When cubic quadruple perovskite BiMn7O12 is calculated with r²SCAN, the unit cell volume (40 atoms) is 412.4 Å³ and the volume per atom is 10.31 Å³.

When Ni2Pd2Bi3Sb (P-6m2) is calculated with r²SCAN, the unit cell volume is 163.4 Å³ and the number of atoms in the cell is 8.

We ran optB88-vdW on Cs4BiSbO5 (Cm) and found that its unit cell volume (22 atoms) is 607.0 Å³.

When ScOs2 (P63/mmc) is calculated with r²SCAN, the unit cell volume (12 atoms) is 198.2 Å³.

When C10H6Cl2AuI4N2 (P-1) is calculated with r2SCAN+D3(BJ), the unit cell volume (25 atoms) is 445.1 Å³ and the volume per atom is 17.80 Å³.

When Tl2SrCl4 (P4122) is calculated with r2SCAN+rVV10, the unit cell volume (Z = 4) is 901.9 Å³.

When Ba2SrTe3 (Immm) is calculated with r²SCAN, the unit cell volume is 503.4 Å³, the number of formula units Z is 2 and the volume per atom is 41.95 Å³.

When Pb2Cd2S3Se (R-3m) is calculated with LDA, the unit cell volume (hexagonal axes) is 540.7 Å³ and the number of atoms in the cell is 24.

When ordered Mg0.2Zn0.8O (R3m) is calculated with PBE+D3(BJ), the unit cell volume (hexagonal axes, 30 atoms) is 364.6 Å³.

We ran r²SCAN on Na2Zn2S3 (P21/c) and found that its unit cell volume is 298.5 Å³ and its number of formula units Z is 2.

When AgCuCdSnSeS3 (P1) is calculated with HSE06, the unit cell volume (Z = 1) is 191.3 Å³ and the volume per atom is 23.91 Å³.

When Ca2MgTe3 (Immm) is calculated with r²SCAN, the unit cell volume is 366.5 Å³ and the number of atoms in the cell is 12.

We ran PBE on VNb5N6 (P-6m2) and found that its unit cell volume (12 atoms) is 124.7 Å³.

When W7Ge (Pm-3) is calculated with rVV10, the unit cell volume (8 atoms) is 131.0 Å³ and the volume per atom is 16.38 Å³.

We ran r²SCAN on Re2CoOs4Ir (Amm2) and found that its unit cell volume (16 atoms) is 219.2 Å³.

When SrAl2NbO6 (P4/mmm) is calculated with MACE-MPA-0 (machine-learned potential), the unit cell volume (Z = 1) is 102.3 Å³ and the volume per atom is 10.23 Å³.

When SnHfSiO6 (P2) is calculated with RPBE, the unit cell volume (9 atoms) is 186.2 Å³.

We ran spline MEAM (force field) on 2H-silicon and found that its unit cell volume is 80.05 Å³ and its number of atoms in the cell is 4.

We ran r²SCAN on double perovskite La2MnFeO6 (P21/c) and found that its unit cell volume is 242.0 Å³, its number of formula units Z is 2 and its volume per atom is 12.10 Å³.

We ran MACE-MPA-0 (machine-learned potential) on MgB2GeO6 (R-3) and found that its unit cell volume (hexagonal axes, Z = 3) is 270.5 Å³.

When ordered Ag2Te1.5Se0.5S (Cm) is calculated with PBEsol, the unit cell volume (20 atoms) is 500.9 Å³ and the volume per atom is 25.04 Å³.

When NiAlF6 (R-3) is calculated with PET-OMat-S (machine-learned potential), the unit cell volume (hexagonal axes) is 275.8 Å³, the number of atoms in the cell is 24 and the volume per atom is 11.49 Å³.

When Bi2ScAlO6 (P4/mmm) is calculated with MACE-MPA-0 (machine-learned potential), the unit cell volume (Z = 1) is 123.6 Å³ and the volume per atom is 12.36 Å³.

When LiAgGaBr5 (C2/c) is calculated with r2SCAN+rVV10, the unit cell volume is 899.8 Å³ and the number of formula units Z is 4.